Calculated properties

Calculations on C17H18O4 (space group Cc) with r2SCAN+rVV10 yield a ΔE_hull of 226 meV/atom, a cohesion energy of 4.92 eV/atom and a density ρ of 1.33 g cm⁻³. With HSE06, we obtain for silicon incorporated on the hafnium sublattice neighboring tantalum incorporated on the hafnium sublattice (Si_Hf–Ta_Hf) in o-hafnium oxide (space group Pca21) (remark: some electrons of Si_Hf–Ta_Hf(-7) may be the host's own; Si_Hf–Ta_Hf(-7) may not be converged) a spin magnetic moment in the -7 charge state of 0 μB.